According to r2SCAN, Pd8AsP2 in C2/m has a nearest-neighbour Pd–P distance of 2.28 Å and a nearest-neighbour Pd–As distance of 2.50 Å.

According to r2SCAN, Pd<sub>3</sub>PtSb<sub>2</sub> in Cmc2<sub>1</sub>, No. 36 has a lightness in the CIE L*a*b* color space of 80, a CIELAB a* of 2, a CIE b* of 3 and a chroma C* of 4.

According to r2SCAN, Ca<sub>2</sub>La<sub>3</sub>Ir<sub>2</sub> in C2/m, No. 12 has a Ca-3d N(E<sub>F</sub>) per eV per Ca atom of 0.44, a La-5d N(E<sub>F</sub>) per eV per La atom of 0.87, a La-4f N(E<sub>F</sub>) per eV per La atom of 0.061 and an Ir-5d N(E<sub>F</sub>) per eV per Ir atom of 0.20.

At the r2SCAN level, Ca3Mg2Ga4 in C2/m shows a wavenumber of the lowest-lying optical phonon at the Brillouin zone centre (negative if imaginary) of 61.48 cm-1.

At the r2SCAN level, CaLaSi<sub>4</sub> in I-4m2, No. 119 shows an average Bader volume of Ca of 14.2 Å3, an average Bader volume of La of 22.4 Å3 and an average Bader volume of Si of 22.9 Å3.

At the r2SCAN+rVV10 level, tetragonal Nb<sub>3</sub>B<sub>2</sub>(110)/tetragonal InGaSb<sub>2</sub>(100) [zincblende (110)] (remark: this method failed a lab check: work of separation) shows a work of separation of 2.45 J/m^2.

At the r2SCAN level, Sr<sub>3</sub>ZnSn<sub>3</sub> in Imm2, No. 44 shows a ΔH<sub>f</sub> of -0.7 eV atom⁻¹.

At the rVV10 level, a two-dimensional crystal of PbSnSSe in Pm, No. 6 (layer count 1) shows an energy of cleavage of 0.6 J/m^2.

At the r2SCAN with hybrid band edges level, a-Ti<sub>0.6</sub>B<sub>0.4</sub>O<sub>1.31</sub>N<sub>0.33</sub> in contact with GaN (remark: a learned potential made the glass; this method failed a lab check: barrier for electrons) shows a conduction band offset E<sub>c</sub>(Ti<sub>0.6</sub>B<sub>0.4</sub>O<sub>1.31</sub>N<sub>0.33</sub>) − E<sub>c</sub>(GaN) of 0.915 eV.

According to PBEsol, KAuO2 in Cmcm (-1.5% biaxial strain in the (001) plane) has a strain-induced change in total energy of 1.779 meV atom⁻¹ and an average in-plane stress (tensile positive) of -1.016 GPa.

At the r2SCAN level, barium yttrium tantalate in C2/m, No. 12 shows an electric field gradient V<sub>zz</sub> at Ba of -1.83 ×10²¹ V/m², a Ba quadrupolar asymmetry parameter η<sub>Q</sub> of 0.57, an absolute value of eQV_zz/h at the barium nucleus of 10.4 MHz, a Ba NQR frequency ν<sub>NQR</sub> (highest line) of 5.49 MHz, an electric field gradient V<sub>zz</sub> at Y of 0.46 ×10²¹ V/m² and an Y quadrupolar asymmetry parameter η<sub>Q</sub> of 0.98.

At the r2SCAN+U level, Mn<sub>2</sub>Am<sub>2</sub>O<sub>7</sub> in Fd-3m, No. 227 shows a computed band gap E<sub>g</sub> of the nonmetallic spin channel of 4.27 eV.

At the PBEsol level, Sn substituting for Ru (site 4 of 4) in Ba2Ru7O18 in P-1 (1 in 7) shows a DOS within ~0.4 eV of E<sub>F</sub> of 0.572 states/eV per atom, a spin polarization near the Fermi level of -1.87 %, a net spin magnetisation per cell of 0.723 μB and a maximum spin magnetic moment on a single atom of 0.455 μB.

At the r2SCAN+U level, CdMoF6 in R-3 shows an electric field gradient V<sub>zz</sub> at F of 9.90 ×10²¹ V/m² and a F quadrupolar asymmetry parameter η<sub>Q</sub> of 0.18.

According to r2SCAN, hexagonal CeCo4B in P6/mmm has a local magnetic moment on B of -0.07 μB.

According to r2SCAN, Fe<sub>2</sub>GeO<sub>5</sub> in I4<sub>1</sub>/amd, No. 141 has a mass density of 4.57 g/cm^3, a decomposition energy (negative if stable) of 110 meV atom⁻¹ and a cohesive energy (E<sub>coh</sub>) of 5.05 eV atom⁻¹.